| Compound | Space group | Theory | Surface energy [J/m²] |
|---|---|---|---|
| WTa3Ti2(101) slab | P-1 | r2SCAN | 2.72 |